First-principles data

Compound  Space group  System  Theory  Remark  Result
NbRu2Zn  Fm-3m  -  DFT (r2SCAN)  -  density of states within about 0.2 eV of the Fermi energy 0.827 states/eV per atom; average electron speed at the Fermi level 3.743 10⁵ m/s; G_VRH 90.11 GPa; aggregate Young's modulus Y (VRH) 239.5 GPa; C11 319.5 GPa; C12 189.8 GPa
In₀.₁₂₅Ga₀.₈₇₅As₀.₂₅Sb₀.₇₅/AlSb heterojunction grown on InAs(001)  -  -  HSE06 + spin-orbit coupling  -  barrier height for electrons going from In₀.₁₂₅Ga₀.₈₇₅As₀.₂₅Sb₀.₇₅ to AlSb 0.731 eV; barrier height for holes going from In₀.₁₂₅Ga₀.₈₇₅As₀.₂₅Sb₀.₇₅ to AlSb 0.344 eV; computed band gap E_g of In₀.₁₂₅Ga₀.₈₇₅As₀.₂₅Sb₀.₇₅ 0.344 eV; computed band gap E_g of AlSb 1.42 eV
amorphous Fe57Si20P18B5  -  -  DFT (r2SCAN)  a learned potential made the glass  material density 6.23 g/cm^3
SrMg₂N₂  P-3m1  small electron polaron  DFT (r2SCAN)  no self-trapped carrier was found  energy gain of the trapped state over the delocalized state 0.00 eV
Sr₂ZnN₂(001) (I4/mmm) grown on ZnSe(110) (F-43m)  -  -  r²SCAN+rVV10  -  work of separation (WoS) 0.86 J/m²; shortest film–substrate distance 1.88 Å; dipole potential step across the interface -2.88 eV
CaSn₂S₃  P-3m1  -  r²SCAN+SOC  -  electron effective mass 0.23 mₑ
Ba₃CaN₂F₂  Cm  -  DFT (r2SCAN)  -  magnetic moment per atom 0.00 μB/atom
Zr₆RhAs₂  P-62m  -  DFT (r2SCAN)  -  Im ε_inter at ħω = 3 eV 12; Im ε_inter at ħω = 5 eV 12
Tl2S2Te  Cmc21  (110) surface, 5.9 Å film  hybrid DFT (HSE06)  -  computed smallest direct gap 2.235 eV
V₂RhPt₉  P4/mmm  -  r²SCAN + spin-orbit coupling  -  μ_orb of V (spins ∥ c) 0.037 Bohr magnetons; orbital moment per V atom (M ∥ a) 0.041 Bohr magnetons
Pd₄AuS  C2/c  -  DFT (r2SCAN)  -  Im ε_inter at ħω = 3 eV 13; Im ε_inter at ħω = 5 eV 6.0
Zr2Pt3Si4  Cmce  -  DFT (r2SCAN)  -  unscreened Drude plasma energy 2.69 eV; unscreened plasma energy (minimum over polarisation directions) 1.86 eV; lowest plasmon energy 20.03 eV; solar absorptance α_s (opaque) 48 %; visible light transmittance of a 10 nm film 22 %; hyperbolic spectral bandwidth Δ(ħω) 0.00 eV
Cd₄HgS₄Se  Cm  neutral S-site vacancy (site 2 of 4), 30-atom cell, from the pure elements  MACE-MPA-0 (machine-learned potential)  -  E_form 2.65 eV
HfTeSe  C2/m  -  HSEsol  doubtful: it includes the strain energy of another functional's geometry  energy relative to the composition-weighted average of HfSe₂ and HfTe₂ in their P-3m1 forms 3.081 meV per atom
Pd₈GaAl₂  Immm  -  DFT (r2SCAN)  -  Im ε_inter at ħω = 0.5 eV 96; Im ε_inter at ħω = 0.75 eV 49; Im ε_inter at ħω = 1 eV 35; Im ε_inter at ħω = 1.25 eV 27; Im ε_inter at ħω = 1.5 eV 26; Im ε_inter at ħω = 2 eV 20
Mn2IrCo2AuAl2  P-4m2  -  PET-OMat-S (machine-learned potential)  -  cell volume per atom 13.4 Å³ per atom